Ni5IrPt6 (Immm) was studied in r²SCAN + spin-orbit coupling, where its magnetocrystalline anisotropy energy per unit volume equals 2.07 MJ/m³, its anisotropy energy E_ani equals 0.35 meV per magnetic atom, its magnetic anisotropy field HK equals 10 T, its magnetic hardness parameter √(K/(μ₀M_s²)) equals 3.09, its theoretical maximum energy product equals 54 kJ/m³ and its μ₀M_spin equals 0.52 T. Within r²SCAN + spin-orbit coupling, Zr4FeAl (P4/mcc) is found to have a magnetocrystalline anisotropy energy per unit volume of -0.53 MJ/m³ and an anisotropy energy E_ani of -0.40 meV per magnetic atom. HfMnSb2 (P-3m1) was studied in r²SCAN + spin-orbit coupling, where its magnetocrystalline anisotropy energy per unit volume equals -3.44 MJ/m³, its anisotropy energy E_ani equals -2.0 meV per magnetic atom and its μ₀M_spin equals 0.53 T. Nb2CoNi3 (P63/mmc) was studied in r²SCAN + spin-orbit coupling, where its magnetocrystalline anisotropy energy per unit volume equals 0.87 MJ/m³, its anisotropy energy E_ani equals 0.41 meV per magnetic atom, its magnetic anisotropy field HK equals 5.0 T, its magnetic hardness parameter √(K/(μ₀M_s²)) equals 2.39, its theoretical maximum energy product equals 38 kJ/m³ and its μ₀M_spin equals 0.44 T.